Simulation summary

- antifluorite potassium sulphide, at p = 6 GPa: PBEsol (remark: without LO-TO splitting) highest-frequency Γ mode without LO–TO splitting 238 cm-1
- Ge1 K3 Rh1 in P4/nmm: r2SCAN volume per atom 44.9 Å3/atom
- Co1 Cr1 Na2 O4 in Imma: r2SCAN calculated Eg^dir 1.63 eV
- chromium sulfide bromide (CrSBr) in Pmmn, freestanding sheet, N = 2 layers: rVV10 cleavage energy 0.32 J/m²
- C1 N2 V1 Zr2 in P-3m1: SevenNet-0 (machine-learned potential) stiffness matrix element C44 52.56 GPa, Poisson's ratio (Voigt–Reuss–Hill average) 0.407, longitudinal sound speed in the polycrystalline material 7.194 km/s, transverse sound velocity vt of the polycrystalline aggregate 2.846 km/s, θD from the mean sound velocity 426.2 K
- cesium dicyanamide (CsC2N3) in Imm2: r2SCAN volume per atom 24.5 Å3/atom
- Al1 N2 Sc1 in P4/mmm: PBEsol arithmetic mean of the Voigt and Reuss shear moduli 177.7 GPa, polycrystalline Young's modulus (Hill) 422.7 GPa, stiffness matrix element C11 487.2 GPa, stiffness matrix element C12 65.12 GPa, stiffness matrix element C13 133.3 GPa
- LiTaIrAl in F-43m: PBE volume per atom 14.6 Å3/atom
- Ca1 S4 Zr2 in C2/m: r2SCAN formation energy per atom -1.99 eV/atom
- Al2 Be2 Co3 Cu2 in I4/mmm: PBEsol B0 184 GPa, shear modulus 113 GPa, Young modulus 281 GPa
- lutetium (Lu) in P63/mmc, (0001) biaxial strain, ε = +3%: PBE lowest optical phonon frequency at Γ (imaginary shown as negative) 73.33 cm-1
- As1 B1 Ga1 Sb1 in R3m, (0001) biaxial strain, ε = +2.4%: PBEsol transverse sound velocity vt of the polycrystalline aggregate 3.169 km/s, θD from the mean sound velocity 376.7 K
- 2H-WSSe, at p = 1 GPa: r2SCAN+D3(BJ) length of lattice vector a 3.223 Å, lattice parameter c 12.53 Å, theoretical density 8.685 g/cm³, avg. NN distance rNN 2.446 Å, average W-site bond length (6 nearest neighbors) 2.465 Å
- Pt3 Th7 in P63mc: r2SCAN net magnetization 0.00 μB/atom
- Cd2 Hg1 Mg6 in P-62m: r2SCAN formation energy per atom -0.14 eV/atom
- Tl2ScS2Cl in P21/m: r2SCAN formation energy per atom -1.44 eV/atom